DFT results

When K3TaTeSe3 (R3m) is calculated with r2SCAN+rVV10, the energy above the ground-state hull is 3 meV per atom, the crystal binding energy relative to isolated atoms is 3.93 eV atom⁻¹, the calculated density is 4.15 g/cm³ and the SOC-corrected formation energy is -1.213 eV atom⁻¹.
When K$_{3}$HSe$_{2}$O$_{8}$ (C2/c) is calculated with r2SCAN, the energy above the ground-state hull is 0.0 meV per atom, the crystal binding energy relative to isolated atoms is 3.71 eV atom⁻¹ and the calculated density is 3.11 g/cm³.